Task: estimate the r²SCAN result for MgZnO2 [R3m].
Answer: volume 11.8 Å³/atom

Q: What does r²SCAN give for MgIn2 [Immm]?
A: The volume is 24.0 Å³/atom.